Simulation summary

When Sc2PS in R-3m is calculated with r²SCAN, the electrical resistivity due to phonon scattering at 300 K in the direction of highest conductivity, calculated with r²SCAN is 14.19 μΩ cm, the r2SCAN electrical resistivity anisotropy ratio (max/min) is 1.2, the Ziman resistivity ρ_e-ph at T = 77 K (r²SCAN) is 1.35 μΩ cm, the phonon-limited TCR at 300 K is 0.398 % per K, the Drude relaxation time at 300 K (r2SCAN) is 12.7 fs and the unscreened plasma frequency ω_p from the r²SCAN functional is 5.07 eV.
When ScZn3P3 in R3m is calculated with r²SCAN, the magnetic moment per atom is 0.0 μB per atom.
When Na2SrSbH in I4/mcm is calculated with r²SCAN+rVV10, the E_f is -0.7 eV per atom.
We ran r²SCAN on BaFeI4 in P2_1/m and found that its E_f is -1.2 eV per atom.